First-principles data

| crystal | symmetry | method | L* (CIELAB colour) | colour parameter a* | CIELAB yellow-blue coordinate b* | C* |
|---|---|---|---|---|---|---|
| orthorhombic Y5Ge2Sb2 | Cmce | r2SCAN+rVV10 | 71 | 1 | 6 | 6 |
| monoclinic GaCu2Ni2 | C2/m | r²SCAN | 79 | 4 | 3 | 5 |
| hexagonal Al2Au3Ag3 | P-62m | r²SCAN | 85 | 0.00 | -2 | 2 |
| tetragonal In2Rh2Mg | P4/mbm | r²SCAN | 75 | -3 | 8 | 9 |
| monoclinic Zr8C2N3 | C2/m | r²SCAN | 71 | 5 | 0.00 | 5 |
| tetragonal ZnCu7Si2 | I4/mmm | r²SCAN | 91 | -5 | 22 | 23 |
| tetragonal TiSc4N5 | I4/mmm | r²SCAN | 58 | -6 | -5 | 8 |
| monoclinic CuRuLa2 | P2_1/m | r²SCAN | 82 | -1 | -1 | 1 |
| tetragonal Zn12AgPd3 | P4/mmm | r²SCAN | 86 | 0.00 | 5 | 5 |
| orthorhombic Pt5Rh6V | Cmmm | r²SCAN | 91 | 0.00 | 2 | 2 |
| tetragonal Ca5Sb3O | I4/mcm | r2SCAN+rVV10 | 59 | 9 | -11 | 15 |
| orthorhombic Ag2RhY3 | Cmmm | r²SCAN | 71 | 7 | 6 | 9 |
| orthorhombic Ru2CaSi2 | Fddd | r²SCAN | 70 | 0.00 | -2 | 2 |
| monoclinic Au3PtIr2La6 | C2/m | r²SCAN | 80 | 13 | 30 | 32 |
| tetragonal SnRh2Sc | P4/mmm | r²SCAN | 75 | -3 | 0.00 | 3 |
| monoclinic RuSb4 | C2/c | r2SCAN+rVV10 | 77 | 0.00 | -2 | 2 |
| rhombohedral La8CO4N3 | R-3m | r²SCAN | 38 | 9 | -9 | 13 |
| monoclinic Y6CS5 | C2/m | r²SCAN | 57 | 40 | 17 | 44 |
| orthorhombic Cu3Si | Cmmm | r²SCAN | 87 | -1 | 2 | 3 |
| tetragonal ordered Zr0.5Ti0.5GeSb | P4mm | r²SCAN | 78 | -1 | 0.00 | 1 |
| Zr2Co2Al | P4/mbm | r²SCAN | 80 | 0.00 | 0.00 | 0.00 |
| orthorhombic PdS2 | Pnnm | r²SCAN | 63 | 9 | -3 | 10 |
| tetragonal Au2CaSi2 | P4/nmm | r²SCAN | 75 | 9 | 5 | 10 |
| orthorhombic Sn7Rh2La3 | Cmmm | r²SCAN | 78 | -1 | 4 | 4 |